compound  symmetry  experimental value  theory  result
BaMnF4  I4/mcm  BaMnF4 (phase not stated): ordered moment 4.8 μB (for Mn, 4.7 K)  hybrid DFT (HSE06)  highest Mn on-site moment magnitude within atom-centered spheres 4.19 μB
TiMn₃Ca₄O₁₀  P1  -  hybrid DFT (HSE06)  highest Mn on-site moment magnitude within atom-centered spheres 3.92 μB
Na2HgMnI6  R3  -  hybrid DFT (HSE06)  highest Mn on-site moment magnitude within atom-centered spheres 4.64 μB
NaTl2CrF6  Fm-3m  -  hybrid DFT (HSE06)  highest Cr on-site moment magnitude within atom-centered spheres 2.44 μB
TaYb₃O₆  C2/m  -  hybrid DFT (HSE06)  highest Yb on-site moment magnitude within atom-centered spheres 0.97 μB
Mn(N2H5)Cl3·2H2O  P21/c  -  hybrid DFT (HSE06)  highest Mn on-site moment magnitude within atom-centered spheres 4.26 μB
CaCuSe₂O₆  C2/c  -  hybrid DFT (HSE06)  highest Cu on-site moment magnitude within atom-centered spheres 0.73 μB
C10H6Br2Cl2CuF2N2  P21/c  -  hybrid DFT (HSE06)  highest Cu on-site moment magnitude within atom-centered spheres 0.66 μB
Tc₂NiBa₄O₁₂  R3̄m  -  hybrid DFT (HSE06)  highest Ni on-site moment magnitude within atom-centered spheres 1.74 μB
Mo₂CrKO₈  P3̄m1  -  hybrid DFT (HSE06)  highest Cr on-site moment magnitude within atom-centered spheres 2.40 μB
tavorite-type FeSO₅H  -  FeSO5H (Pnma): ordered moment 4.55 μB (for Fe, 4.2 K, neutron powder diffraction)  hybrid DFT (HSE06)  highest Fe on-site moment magnitude within atom-centered spheres 4.07 μB
Rb6KO4  P63mc  -  hybrid DFT (HSE06)  highest O on-site moment magnitude within atom-centered spheres 0.48 μB
hureaulite (Mn₅(HPO₄)₂(PO₄)₂·4H₂O)  -  -  hybrid DFT (HSE06)  highest Mn on-site moment magnitude within atom-centered spheres 4.28 μB
Rb₂O₂Br  C2/m  -  hybrid DFT (HSE06)  highest O on-site moment magnitude within atom-centered spheres 0.32 μB